DFT results

r2SCAN meta-GGA gives Si 2p in orthorhombic Gd<sub>2</sub>Si<sub>2</sub>O<sub>7</sub> (Pnma) (reference: silicon, in space group 227) a core-electron binding energy (CEBE) measured from the VB top of 99.16 eV, a core-level ΔE<sub>b</sub> of 0.37 eV, an initial-state CLS of -1.73 eV and a final-state contribution to the CLS of 2.10 eV.

r2SCAN+U gives InNpVCl<sub>6</sub> (P-31c) an energy above the convex hull of 60 meV/atom and a density ρ of 3.65 g cm⁻³.

r2SCAN+rVV10 predicts that a-Hf<sub>0.67</sub>Mg<sub>0.33</sub>O<sub>1.36</sub>N<sub>0.2</sub> (remark: a learned potential made the glass; this method failed its lab check; its conductivities tend to be low) has an AF thermal conductivity at 100 K of 0.387 W/m·K, an AF thermal conductivity at 150 K of 0.547 W/m·K, an AF thermal conductivity at 200 K of 0.670 W/m·K, an AF thermal conductivity at 250 K of 0.758 W/m·K, an AF thermal conductivity at 400 K of 0.900 W/m·K and an AF thermal conductivity at 500 K of 0.943 W/m·K.

r2SCAN meta-GGA gives CaSbO<sub>2</sub>Br (P2<sub>1</sub>/m) an average volume of calcium atoms by Bader partitioning of 12.8 Å^3, an average volume of antimony atoms by Bader partitioning of 21.6 Å^3, an average volume of oxygen atoms by Bader partitioning of 15.0 Å^3 and an average volume of bromine atoms by Bader partitioning of 37.1 Å^3.

r2SCAN meta-GGA predicts that As<sub>2</sub>Te<sub>2</sub>Se (Immm) has a lowest ω<sub>opt</sub>(Γ) (< 0 if imaginary) of -112.3 1/cm.

r2SCAN+rVV10 with HSE06 band edges predicts that the BN (0001) (P6<sub>3</sub>/mmc)/Y<sub>6</sub>WO<sub>12</sub> (10-11) (R-3) heterointerface has a VBO (BN − Y<sub>6</sub>WO<sub>12</sub>) of 1.80 eV and a CBO (BN − Y<sub>6</sub>WO<sub>12</sub>) of 2.90 eV.

r2SCAN+rVV10 with HSE06 band edges predicts that the SrZnO<sub>2</sub> (001) (Pnma)/SrY<sub>2</sub>O<sub>4</sub> (100) (Pnma) heterointerface has a VBO (SrZnO<sub>2</sub> − SrY<sub>2</sub>O<sub>4</sub>) of 0.511 eV and a CBO (SrZnO<sub>2</sub> − SrY<sub>2</sub>O<sub>4</sub>) of -0.934 eV.

HSE06 hybrid DFT predicts that a random solid solution of Zr<sub>0.5</sub>Hf<sub>0.5</sub>S<sub>3</sub> (P2<sub>1</sub>/m) has a computed energy band gap of 2.0 eV.